sarcopside-type tribasic magnesium phosphate by r2SCAN => field gradient Vzz (P) 2.59 ×10²¹ V/m², field gradient's asymmetry (P) 0.11
carbon disulphide (Cmce), +3% biaxial strain in the (010) plane by HSE06+D3 => theoretical band gap 4.3 eV
HfTaC2 (Pmmn) by r2SCAN => density of states within about 0.2 eV of the Fermi level 0.252 states/eV per atom
Mg2Pd3Sn (Cmmm) by r2SCAN => absorption of a small sphere in water (400 to 700 nm) 30 μm²/μm³, absorption of a small sphere in water (700 to 1350 nm) 3.3 μm²/μm³
palladium(II,IV) fluoride (R3̄c) by r2SCAN => mean Bader charge (Pd) 1.66 e, mean Bader charge (F) -0.55 e
copper(I) arsenide (Pm3̄m) by r2SCAN (remark: doubtful) => mean electronic relative permittivity 7.726, long-wavelength refractive index (mean over directions) 2.780
Sr₂InAlO₅ (Cmc2₁), at 600 K by r2SCAN => frequency below which heat is carried in 100 nm grains (50%) 86 cm-1, frequency below which heat is carried in 100 nm grains (90%) 399 cm-1
Mg4CuAg3 (P4/mmm) by r2SCAN => wavelength (dip in reflectance) 670 nm, reflectance (dip in reflectance) 67 %
bixbyite yttrium(III) oxide, interstitial B (Bᵢ) diffusion, charge state +3 by RPA+ on r2SCAN's orbitals (remark: this method missed its lab check) => migration barrier (in all three dimensions) 2.31 eV
NbVAl6 (P4/mmm) by r2SCAN => formation energy -0.4 eV per atom
beta-NiZn (Pm3̄m) by PBEsol => theoretical band gap 0.0 eV
a-Si₀.₄₉₃C₀.₅₀₇:H (25 at.% H, ρ = 1.793 g/cm³) by r2SCAN+rVV10 (remark: a learned potential made the glass; this method failed its lab check; its conductivities tend to be low) => Allen-Feldman thermal conductivity at 300 K 0.652 W/(m K), thermal diffusivity at 300 K 0.438 mm²/s
Mn₂InCr₃Se₈ (0001) (R3̄m), a half-occupied layer of In termination above Mn by r2SCAN => moment within spheres of topmost atoms (Mn) 4.11 μB, moment within spheres of topmost atoms (Cr) 3.01 μB
caesium tantalate (P4mm) by DD-RSH-CAM with spin-orbit coupling => theoretical band gap 5.7 eV
Pd₈Au₂Ge (C2/m) by r2SCAN => elastic constant (C46) -14.2 GPa
CrO(PO4) (P-1) by r2SCAN+U => hole mass (at 5° from [1−10]) 5.0 m_e, hole mass (at 7° from [110]) 7.5 m_e
Ni₃RhTe₈ (C2/m) by r2SCAN+rVV10 => states at Fermi level with spin-orbit coupling 0.45 per eV per atom
C₉H₄Cl₃IO (P1̄) by r2SCAN+rVV10 => elastic constant (C44) 7.9 GPa, elastic constant (C55) 9.0 GPa, elastic constant (C66) 5.6 GPa, elastic constant (C14) -0.3 GPa, elastic constant (C15) 1.6 GPa, elastic constant (C16) 0.7 GPa
MoAu₃P₂ (P6̄m2) by r2SCAN+rVV10 => density 12.12 g/cm³, energy above competing phases 140 meV/atom, cohesive energy 4.24 eV/atom, states at Fermi level 0.42 per eV per atom
Hf₆Al₂N (Fm3̄m), single tin impurity atom by r2SCAN => heat of solution of Sn -1.19 eV, heat of solution of Sn at saturation 0.04 eV, change of volume by one atom of Sn 3.5 Å³
YbZnIn (P6₃/mmc) by r2SCAN => nearest neighbours (Zn–In) 2.71 Å, nearest neighbours (Yb–Zn) 3.24 Å
ScTa₄Ru₅ (P4/mmm) by r2SCAN => absorption of a small sphere in water (400 to 700 nm) 8.1 μm²/μm³, absorption of a small sphere in water (700 to 1350 nm) 6.1 μm²/μm³
diindium selenide (P3̄m1), on the lattice of In2Te by BEEF-vdW => density of states within about 0.2 eV of the Fermi level 0.058 states/eV per atom
MgSc₂Ni (P4/mmm) by PBEsol => bulk modulus 65 GPa
Zr3NbS8 (R-3m) by r2SCAN+rVV10 => magnetic moment 0.0 μB per atom
interface between Sn and c-BN(110) by r2SCAN => interface energy 3.33 J/m²
Ti₃CuAl₂ (P4/mmm) by PBEsol => lowest optical phonon at the zone centre (negative if imaginary) 124.2 cm⁻¹, resistivity from phonons at 300 K (in the basal plane) 22.71 μΩ cm, resistivity from phonons at 300 K (along c) 46.55 μΩ cm, electron-phonon coupling constant λ 0.332, electrons' mean free path at 300 K 5.143 nm
V₂Pd₅Cu (Cmmm) by r2SCAN => shear modulus 78 GPa, Young's modulus 204 GPa
Sc6SiTe3Se2 (C2/m) by r2SCAN (remark: metallic, and in good metals electrons carry most of the heat) => bulk over shear modulus 1.58, longitudinal sound speed 5.17 km/s, transverse sound speed 3.03 km/s, mean sound speed 3.36 km/s, Debye temperature 352 K, minimum lattice thermal conductivity 0.77 W/(m K)
CsTc(PO₄)₂ (R3̄) by r2SCAN => quadrupole coupling size (Tc) 36.0 MHz, highest NQR line (Tc) 6.00 MHz, field gradient Vzz (P) -4.98 ×10²¹ V/m², field gradient's asymmetry (P) 0.00
ZrC₂O₅ (P1̄) by r2SCAN+rVV10 => density 3.21 g/cm³, energy above competing phases 88 meV/atom, cohesive energy 6.57 eV/atom, states at Fermi level 0.01 per eV per atom
BaPdCuSn2 (I-4m2) by r2SCAN => formation energy -0.5 eV per atom